Calculated properties

- Ta₂NiRuSn₂ (I-42d, No. 122): r2SCAN+SOC (remark: The undoped crystal's own electrons and holes change the coefficient by 10 μV/K or more up to 10¹⁹ per cm³ at 600 K and up to 10²⁰ at 900 K, and the second set's often at heavier doping and lower temperature too. Those values, of which some even have their sign reversed, hang on the gap, and on giving electrons and holes the same relaxation time. HSE06 gives these bands a gap of 0.64 eV) intrinsic a-axis conductivity per unit relaxation time (σa/τ) at room temperature 0.00051 ×10¹⁸ per Ω m s, intrinsic a-axis conductivity per unit relaxation time (σa/τ) at T = 600 K 0.085 ×10¹⁸ per Ω m s, intrinsic a-axis conductivity per unit relaxation time (σa/τ) at T = 900 K 0.67 ×10¹⁸ per Ω m s, ratio of c-axis electrical conductivity to relaxation time at room temperature without doping 0.00034 ×10¹⁸ per Ω m s, ratio of c-axis electrical conductivity to relaxation time at 600 K without doping 0.053 ×10¹⁸ per Ω m s, ratio of c-axis electrical conductivity to relaxation time at 900 K without doping 0.37 ×10¹⁸ per Ω m s